DFT results

Q: What does SCAN give for B4N3As in P3m1?
A: The conventional cell volume (8 atoms) is 60.22 Å³.